Calculated properties

We ran DFT-r2SCAN on Ba$_{3}$Ca$_{2}$Ge$_{2}$N$_{6}$ (space group C2/m, No. 12) and found that its modulus of rigidity (G) is 34 GPa and its Young's modulus (Y) is 90 GPa.

When Ni3Zn2In (space group P4/mmm) is calculated with DFT-r2SCAN, the modulus of rigidity (G) is 35.5 GPa, the Young's modulus (Y) is 99.1 GPa, the Poisson's ratio (μ) is 0.39, the crystal density is 9.15 g/cm³, the B is 156 GPa and the universal anisotropy index (5G_V/G$_{R}$ + K$_{V}$/K$_{R}$ − 6) is 28.

When MoPtRh$_{6}$ (space group P4/mmm, No. 123) is calculated with DFT-r2SCAN, the modulus of rigidity (G) is 149 GPa, the Young's modulus (Y) is 380 GPa, the Poisson's ratio (μ) is 0.28, the crystal density is 13.4 g/cm³, the B is 283 GPa and the universal anisotropy index (5G_V/G$_{R}$ + K$_{V}$/K$_{R}$ − 6) is 0.29.

We ran DFT-r2SCAN on AlPd$_{14}$Sn (space group P4/mmm, No. 123) and found that its modulus of rigidity (G) is 45.4 GPa, its Young's modulus (Y) is 126 GPa, its Poisson's ratio (μ) is 0.38, its crystal density is 11.3 g/cm³, its B is 179 GPa and its universal anisotropy index (5G_V/G$_{R}$ + K$_{V}$/K$_{R}$ − 6) is 2.7.

When Ir$_{2}$RhTe$_{6}$ (space group C2/m, No. 12) is calculated with DFT-r2SCAN, the modulus of rigidity (G) is 49.5 GPa, the Young's modulus (Y) is 126 GPa, the Poisson's ratio (μ) is 0.27, the crystal density is 9.53 g/cm³, the B is 84.8 GPa and the universal anisotropy index (5G_V/G$_{R}$ + K$_{V}$/K$_{R}$ − 6) is 0.62.

When Cu$_{3}$Pt$_{2}$Tb (space group P6/mmm, No. 191) is calculated with DFT-r2SCAN, the modulus of rigidity (G) is 63 GPa and the Young's modulus (Y) is 166 GPa.

When Ni$_{6}$Si$_{4}$Y (space group P$\bar{6}$m2, No. 187) is calculated with DFT-r2SCAN, the modulus of rigidity (G) is 80.8 GPa, the Young's modulus (Y) is 212 GPa, the Poisson's ratio (μ) is 0.31, the crystal density is 6.72 g/cm³, the B is 186 GPa and the universal anisotropy index (5G_V/G$_{R}$ + K$_{V}$/K$_{R}$ − 6) is 0.08.

We ran DFT-r2SCAN on BaGe6 (space group Cmcm) and found that its modulus of rigidity (G) is 39 GPa and its Young's modulus (Y) is 95 GPa.

We ran DFT-r2SCAN on orthorhombic perovskite O$_{3}$PbSr and found that its modulus of rigidity (G) is 57.1 GPa, its Young's modulus (Y) is 148 GPa, its Poisson's ratio (μ) is 0.30, its crystal density is 7.71 g/cm³, its B is 124 GPa and its universal anisotropy index (5G_V/G$_{R}$ + K$_{V}$/K$_{R}$ − 6) is 0.08. Experiment gives it a density of 7.79 g/cm³ (orthorhombic distorted perovskite).

We ran DFT-r2SCAN on Ga$_{9}$HfSc$_{2}$ (space group P4/mmm, No. 123) and found that its modulus of rigidity (G) is 34.9 GPa, its Young's modulus (Y) is 92.6 GPa, its Poisson's ratio (μ) is 0.33, its crystal density is 7.35 g/cm³, its B is 89.6 GPa and its universal anisotropy index (5G_V/G$_{R}$ + K$_{V}$/K$_{R}$ − 6) is 0.30.

We ran DFT-r2SCAN on LiTaN2 (space group R-3m) and found that its modulus of rigidity (G) is 104 GPa and its Young's modulus (Y) is 253 GPa.

When Co$_{3}$Ga$_{2}$Ta (space group P$\bar{3}$m1, No. 164) is calculated with DFT-r2SCAN, the modulus of rigidity (G) is 95.6 GPa, the Young's modulus (Y) is 248 GPa, the Poisson's ratio (μ) is 0.30, the crystal density is 11 g/cm³, the B is 204 GPa and the universal anisotropy index (5G_V/G$_{R}$ + K$_{V}$/K$_{R}$ − 6) is 0.45.

We ran DFT-r2SCAN on Ti8IrPd3 (space group P4/mmm) and found that its modulus of rigidity (G) is 70.4 GPa, its Young's modulus (Y) is 184 GPa, its Poisson's ratio (μ) is 0.31, its crystal density is 7.86 g/cm³, its B is 160 GPa and its universal anisotropy index (5G_V/G$_{R}$ + K$_{V}$/K$_{R}$ − 6) is 0.77.

We ran DFT-r2SCAN on InS$_{2}$Sc (space group R$\bar{3}$m, No. 166) and found that its modulus of rigidity (G) is 29.6 GPa, its Young's modulus (Y) is 74.7 GPa, its Poisson's ratio (μ) is 0.26, its crystal density is 4.10 g/cm³, its B is 52.6 GPa and its universal anisotropy index (5G_V/G$_{R}$ + K$_{V}$/K$_{R}$ − 6) is 0.67.

When ErTiSi (space group P4/nmm) is calculated with DFT-r2SCAN, the modulus of rigidity (G) is 61.9 GPa, the Young's modulus (Y) is 154 GPa, the Poisson's ratio (μ) is 0.24, the crystal density is 6.70 g/cm³, the B is 98.5 GPa and the universal anisotropy index (5G_V/G$_{R}$ + K$_{V}$/K$_{R}$ − 6) is 0.80.

When GeNb2O6 (space group Cc) is calculated with DFT-r2SCAN, the modulus of rigidity (G) is 61.3 GPa, the Young's modulus (Y) is 155 GPa, the Poisson's ratio (μ) is 0.27, the crystal density is 5.14 g/cm³, the B is 109 GPa and the universal anisotropy index (5G_V/G$_{R}$ + K$_{V}$/K$_{R}$ − 6) is 0.30.

When BaBiO$_{14}$P$_{4}$Rb$_{3}$ (space group P2$_{1}$, No. 4) is calculated with DFT-r2SCAN, the modulus of rigidity (G) is 17.0 GPa, the Young's modulus (Y) is 44.0 GPa, the Poisson's ratio (μ) is 0.29, the crystal density is 4.08 g/cm³, the B is 35.2 GPa and the universal anisotropy index (5G_V/G$_{R}$ + K$_{V}$/K$_{R}$ − 6) is 0.18.

We ran DFT-r2SCAN on CdMgO$_{2}$ (space group R$\bar{3}$m, No. 166) and found that its modulus of rigidity (G) is 77.1 GPa, its Young's modulus (Y) is 198 GPa, its Poisson's ratio (μ) is 0.29, its crystal density is 6.27 g/cm³, its B is 154 GPa and its universal anisotropy index (5G_V/G$_{R}$ + K$_{V}$/K$_{R}$ − 6) is 0.10.

We ran DFT-r2SCAN on AlRuScZr (space group P4mm, No. 99) and found that its modulus of rigidity (G) is 65.4 GPa, its Young's modulus (Y) is 167 GPa, its Poisson's ratio (μ) is 0.28, its crystal density is 6.08 g/cm³, its B is 123 GPa and its universal anisotropy index (5G_V/G$_{R}$ + K$_{V}$/K$_{R}$ − 6) is 0.98.

When In$_{3}$Se$_{4}$ (space group R$\bar{3}$m, No. 166) is calculated with r2SCAN+rVV10, the modulus of rigidity (G) is 20.0 GPa, the Young's modulus (Y) is 51.5 GPa, the Poisson's ratio (μ) is 0.29, the crystal density is 6.22 g/cm³, the B is 37.0 GPa and the universal anisotropy index (5G_V/G$_{R}$ + K$_{V}$/K$_{R}$ − 6) is 1.2.

When As$_{4}$Ga$_{2}$SiZn (space group I$\bar{4}$2m, No. 121) is calculated with DFT-r2SCAN, the modulus of rigidity (G) is 48 GPa and the Young's modulus (Y) is 119 GPa.

We ran DFT-r2SCAN on Ge$_{3}$Lu$_{3}$Ni$_{2}$ (space group Cmcm, No. 63) and found that its modulus of rigidity (G) is 73.6 GPa, its Young's modulus (Y) is 181 GPa, its Poisson's ratio (μ) is 0.23, its crystal density is 10 g/cm³, its B is 112 GPa and its universal anisotropy index (5G_V/G$_{R}$ + K$_{V}$/K$_{R}$ − 6) is 0.01.

We ran DFT-r2SCAN on BaNi4Si4 (space group I4/m) and found that its modulus of rigidity (G) is 37.8 GPa, its Young's modulus (Y) is 102 GPa, its Poisson's ratio (μ) is 0.35, its crystal density is 5.88 g/cm³, its B is 113 GPa and its universal anisotropy index (5G_V/G$_{R}$ + K$_{V}$/K$_{R}$ − 6) is 2.5.

When AlGe$_{6}$SiTi$_{4}$ (space group Pmm2, No. 25) is calculated with DFT-r2SCAN, the modulus of rigidity (G) is 90 GPa and the Young's modulus (Y) is 216 GPa.

We ran r2SCAN+U on K$_{2}$Ni$_{2}$O$_{3}$ (space group I2$_{1}$3, No. 199) and found that its modulus of rigidity (G) is 6 GPa and its Young's modulus (Y) is 16 GPa.

We ran DFT-r2SCAN on CoLa$_{3}$Zn (space group C2/m, No. 12) and found that its modulus of rigidity (G) is 15.0 GPa, its Young's modulus (Y) is 40.0 GPa, its Poisson's ratio (μ) is 0.33, its crystal density is 6.73 g/cm³, its B is 39.2 GPa and its universal anisotropy index (5G_V/G$_{R}$ + K$_{V}$/K$_{R}$ − 6) is 1.2.

When EuF$_{4}$Mg (space group Cmcm, No. 63) is calculated with DFT-r2SCAN, the modulus of rigidity (G) is 32.4 GPa, the Young's modulus (Y) is 81.6 GPa, the Poisson's ratio (μ) is 0.26, the crystal density is 5.20 g/cm³, the B is 50.6 GPa and the universal anisotropy index (5G_V/G$_{R}$ + K$_{V}$/K$_{R}$ − 6) is 1.9. Experiment gives it a density of 5.21 g/cm³ (X-ray density, X-ray powder diffraction).

When Ru$_{5}$ScY$_{4}$ (space group P4/mmm, No. 123) is calculated with DFT-r2SCAN, the modulus of rigidity (G) is 49.5 GPa, the Young's modulus (Y) is 131 GPa, the Poisson's ratio (μ) is 0.32, the crystal density is 7.98 g/cm³, the B is 123 GPa and the universal anisotropy index (5G_V/G$_{R}$ + K$_{V}$/K$_{R}$ − 6) is 0.60.

We ran r2SCAN+U on triclinic Na2FeU2(C2O4)6·4H2O (space group P-1) and found that its modulus of rigidity (G) is 19.1 GPa, its Young's modulus (Y) is 49.6 GPa, its Poisson's ratio (μ) is 0.30, its crystal density is 3.34 g/cm³, its B is 39.8 GPa and its universal anisotropy index (5G_V/G$_{R}$ + K$_{V}$/K$_{R}$ − 6) is 1.8.

When Bi$_{6}$NbO$_{12}$ (space group R$\bar{3}$, No. 148) is calculated with DFT-r2SCAN, the modulus of rigidity (G) is 30.1 GPa, the Young's modulus (Y) is 79.8 GPa, the Poisson's ratio (μ) is 0.33, the crystal density is 8.78 g/cm³, the B is 76.3 GPa and the universal anisotropy index (5G_V/G$_{R}$ + K$_{V}$/K$_{R}$ − 6) is 1.8.

We ran DFT-r2SCAN on Al$_{5}$Pd$_{2}$Y (space group Immm, No. 71) and found that its modulus of rigidity (G) is 51.5 GPa, its Young's modulus (Y) is 134 GPa, its Poisson's ratio (μ) is 0.30, its crystal density is 5.11 g/cm³, its B is 108 GPa and its universal anisotropy index (5G_V/G$_{R}$ + K$_{V}$/K$_{R}$ − 6) is 0.12.

We ran DFT-r2SCAN on AgAu$_{2}$Zn$_{2}$ (space group P4/mbm, No. 127) and found that its modulus of rigidity (G) is 29.5 GPa, its Young's modulus (Y) is 81.7 GPa, its Poisson's ratio (μ) is 0.39, its crystal density is 12.8 g/cm³, its B is 119 GPa and its universal anisotropy index (5G_V/G$_{R}$ + K$_{V}$/K$_{R}$ − 6) is 0.88.